[GGA-PBEsol] ordered Zn0.75Cd0.25Te [No. 215]: density ρ = 5.776 g/cm3, average distance from each atom to its closest neighbor = 2.658 Å, a = 6.175 Å, mean nearest-neighbour (NN) distance of cadmium for a coordination number of 4 = 2.777 Å, mean nearest-neighbour (NN) distance of zinc for a coordination number of 4 = 2.641 Å
[r²SCAN+rVV10] elpasolite Cs2KYF6: density ρ = 4.11 g/cm3, energy above the convex hull of competing phases = -21 meV/atom, E_coh per atom = 4.85 eV atom⁻¹
[GGA-PBEsol] HfZr2NbO8 [No. 115], +3% uniaxial strain along [100], other dimensions held (remark: doubtful): DOS within ~0.4 eV of E_F = 0.249 states/eV per atom
[GGA-PBE] Heusler Ru2TiAl [Fm-3m]: density ρ = 8.15 g/cm3, energy above the convex hull of competing phases = -46 meV/atom, E_coh per atom = 6.30 eV atom⁻¹, density of states at the Fermi energy = 0.94 per eV per atom